Calculated properties

- K2AgP (#63): HSEsol unit cell volume (Z = 4) 440.0 Å³
- ordered In0.6Ga0.4P0.2As0.8 (#8): GGA-PBEsol unit cell volume (20 atoms) 506.2 Å³
- Li3AlH6 (R-3): r²SCAN unit cell volume (hexagonal axes) 519.6 Å³, number of atoms in the cell 60, volume per atom 8.660 Å³
- Nb2AlB2 (Cmmm): r²SCAN unit cell volume 120.9 Å³, number of atoms in the cell 10
- LaMgO(BO3) (#14): r²SCAN unit cell volume (28 atoms) 355.9 Å³
- Na5Pb3Sb (#193): r²SCAN unit cell volume (18 atoms) 508.9 Å³
- Hf2CoNi (Amm2): GGA-PBEsol unit cell volume 123.1 Å³, number of atoms in the cell 8
- CuHgCo2S4 (#10): r²SCAN unit cell volume (8 atoms) 136.7 Å³
- Sn4PbGeSi2 (Cm): MACE-MPA-0 (machine-learned potential) unit cell volume (Z = 2) 478.7 Å³
- Ti5WIn2 (I4/mmm): rev-vdW-DF2 unit cell volume 280.1 Å³, number of atoms in the cell 16, volume per atom 17.51 Å³
- CuSn2P2 (#166): rev-vdW-DF2 unit cell volume (hexagonal axes) 303.2 Å³, number of atoms in the cell 15
- Sc2Zn15Al2 (#166): r²SCAN unit cell volume (hexagonal axes) 859.0 Å³, number of atoms in the cell 57, volume per atom 15.07 Å³
- ScGa2 (#191): MACE-MPA-0 (machine-learned potential) unit cell volume (Z = 1) 53.60 Å³
- KCuS (#63): N12 unit cell volume (12 atoms) 254.5 Å³
- Cu3CoFe8O16 (#53): r²SCAN unit cell volume 586.3 Å³, number of atoms in the cell 56
- Li2PdF3Br (#38): SevenNet-0 (machine-learned potential) unit cell volume 212.2 Å³, number of atoms in the cell 14, volume per atom 15.15 Å³
- Cs3Bi2I6Cl3 (#164): HSE unit cell volume (14 atoms) 619.6 Å³, volume per atom 44.26 Å³
- WRu3NiSi5 (P4mm): GGA-PBEsol unit cell volume (Z = 1) 123.8 Å³
- YBO3 (#8): r²SCAN unit cell volume (Z = 6) 322.8 Å³, volume per atom 10.76 Å³
- B1 LiCl: GGA-PBEsol unit cell volume (Z = 4) 130.6 Å³
- Hf3V8In (R3m): r²SCAN unit cell volume (hexagonal axes) 598.0 Å³, number of formula units Z 3
- GePb2Te3 (#164): PET-OMat-S (machine-learned potential) unit cell volume 194.9 Å³, number of formula units Z 1, volume per atom 32.49 Å³
- LaCoNiP2 (#119): r²SCAN unit cell volume (10 atoms) 161.3 Å³
- Ni3InAl2 (#123): r²SCAN unit cell volume (Z = 1) 77.17 Å³